{"compound": "AlRbS₂", "space_group": "C2/c, #15", "method": "DFT-HSE06", "unit-cell volume (16 atoms) [Å³]": 467.8, "volume per atom [Å³]": 29.23}
{"compound": "AlBO₄Sr", "space_group": "Pccn, #56", "method": "DFT-r2SCAN", "unit-cell volume [Å³]": 769.4, "number of formula units Z": 8, "volume per atom [Å³]": 13.74}
{"compound": "GdKNa₃Pb₆", "space_group": "P6₃/mmc, #194", "method": "PBE+U", "unit-cell volume (22 atoms) [Å³]": 726.2}
{"compound": "CaF₇RbZr", "space_group": "Cmcm, #63", "method": "DFT-r2SCAN", "unit-cell volume (40 atoms) [Å³]": 654.4}
{"compound": "Al₂O₆ScTi", "space_group": "P3̄m1, #164", "method": "DFT-PBE", "unit-cell volume (Z = 1) [Å³]": 103.6, "volume per atom [Å³]": 10.36}
{"compound": "Ag₂BaCu₂S₃", "space_group": "Cmcm, #63", "method": "DFT-r2SCAN", "unit-cell volume [Å³]": 638.7, "number of formula units Z": 4, "volume per atom [Å³]": 19.96}
{"compound": "AlAs₂Ga", "space_group": "R3m, #160", "method": "GFN1-xTB (tight binding)", "unit-cell volume (hexagonal axes) [Å³]": 547.8, "number of formula units Z": 6}
{"compound": "GaInPd₂", "space_group": "P6₃/mmc, #194", "method": "DFT-PBEsol", "unit-cell volume [Å³]": 134.7, "number of formula units Z": 2}
{"compound": "In₂P₄SnZn", "space_group": "I4̄, #82", "method": "r2SCANh", "unit-cell volume (16 atoms) [Å³]": 384.2}
{"compound": "Pt₇Ti", "space_group": "I4/mmm, #139", "method": "DFT-r2SCAN", "unit-cell volume (16 atoms) [Å³]": 242.9}
{"compound": "GeNi₇", "space_group": "Fm3̄m, #225", "method": "MACE-MPA-0 (machine-learned potential)", "unit-cell volume [Å³]": 356.2, "number of atoms in the cell": 32}
{"compound": "InSn", "space_group": "P1̄, #2", "method": "SevenNet-0 (machine-learned potential)", "remark": "doubtful", "unit-cell volume (Z = 1) [Å³]": 55.69}